LiUN2 (I41/amd), at 300 K by DFT (r2SCAN) → phonon frequency below which 50% of the heat is carried 49 cm^-1, phonon frequency below which 90% of the heat is carried 145 cm^-1
beta-MnO2 (P42/mnm), at 300 K by r²SCAN+U → phonon frequency below which 50% of the heat is carried 151 cm^-1, phonon frequency below which 90% of the heat is carried 313 cm^-1
ν-dysprosium borate, temp. 300 K by DFT (r2SCAN) → phonon frequency below which 50% of the heat is carried 61 cm^-1, phonon frequency below which 90% of the heat is carried 171 cm^-1
2H-cesium nickel trifluoride, temp. 300 K by r²SCAN+U → phonon frequency below which 50% of the heat is carried 143 cm^-1, phonon frequency below which 90% of the heat is carried 251 cm^-1
Ag₂Cr₃SbS₈ (R3̄m), temp. 600 K by DFT (r2SCAN) → phonon frequency below which 50% of the heat is carried 43 cm^-1, phonon frequency below which 90% of the heat is carried 164 cm^-1
AlN (aluminum nitride) (Fm3̄m), temp. 600 K by DFT (r2SCAN) → phonon frequency below which 50% of the heat is carried 259 cm^-1, phonon frequency below which 90% of the heat is carried 513 cm^-1
BaSrMnSe₃ (Pnma), temp. 300 K by r²SCAN+rVV10 → phonon frequency below which 50% of the heat is carried 42 cm^-1, phonon frequency below which 90% of the heat is carried 103 cm^-1
SrCaY₄S₈ (R3m), temp. 600 K by r²SCAN+rVV10 → phonon frequency below which 50% of the heat is carried 39 cm^-1, phonon frequency below which 90% of the heat is carried 113 cm^-1
BaLu₂S₄ (Pnma), temp. 300 K by DFT (r2SCAN) → phonon frequency below which 50% of the heat is carried 42 cm^-1, phonon frequency below which 90% of the heat is carried 101 cm^-1
PtGeS4 (C2/m), at 600 K by r²SCAN+rVV10 → phonon frequency below which 50% of the heat is carried 64 cm^-1, phonon frequency below which 90% of the heat is carried 142 cm^-1
GaMoO4 (I41md), at 300 K by r²SCAN+U → phonon frequency below which 50% of the heat is carried 84 cm^-1, phonon frequency below which 90% of the heat is carried 225 cm^-1
Cu6TaNbS8 (P-4m2), at 600 K by DFT (r2SCAN) → phonon frequency below which 50% of the heat is carried 38 cm^-1, phonon frequency below which 90% of the heat is carried 68 cm^-1
ilmenite-type MgMnO₃, temp. 600 K by r²SCAN+U → phonon frequency below which 50% of the heat is carried 117 cm^-1, phonon frequency below which 90% of the heat is carried 303 cm^-1
PdTi2S6 (P-1), at 300 K by r²SCAN+rVV10 → phonon frequency below which 50% of the heat is carried 64 cm^-1, phonon frequency below which 90% of the heat is carried 201 cm^-1
CaO₂ (calcium peroxide) (C2/c), temp. 300 K by DFT (r2SCAN) → phonon frequency below which 50% of the heat is carried 128 cm^-1, phonon frequency below which 90% of the heat is carried 257 cm^-1
Ca₅Bi₃F (I4/mcm), temp. 600 K by r²SCAN+rVV10 → phonon frequency below which 50% of the heat is carried 32 cm^-1, phonon frequency below which 90% of the heat is carried 143 cm^-1
CuGaTeS (I212121), at 600 K by DFT (r2SCAN) → phonon frequency below which 50% of the heat is carried 36 cm^-1, phonon frequency below which 90% of the heat is carried 58 cm^-1
Zn3Ga2Se6 (R3), at 300 K by DFT (r2SCAN) → phonon frequency below which 50% of the heat is carried 33 cm^-1, phonon frequency below which 90% of the heat is carried 59 cm^-1
Ni3N (P6322), at 300 K by DFT (r2SCAN) → phonon frequency below which 50% of the heat is carried 97 cm^-1, phonon frequency below which 90% of the heat is carried 194 cm^-1
Ba₂AuScO₆ (Fm3̄m), temp. 600 K by DFT (r2SCAN) → phonon frequency below which 50% of the heat is carried 73 cm^-1, phonon frequency below which 90% of the heat is carried 177 cm^-1